Computed values

[r2SCAN] Mg2RhIn (I-4m2): intensity reflection coefficient at 450 nm = 53 %, intensity reflection coefficient at 550 nm = 54 %, intensity reflection coefficient at 633 nm = 51 %, intensity reflection coefficient at 650 nm = 50 %
[r2SCAN] Sn3ZnIr4Y2 (No. 115): intensity reflection coefficient at 450 nm = 48 %, intensity reflection coefficient at 550 nm = 51 %, intensity reflection coefficient at 633 nm = 51 %, intensity reflection coefficient at 650 nm = 51 %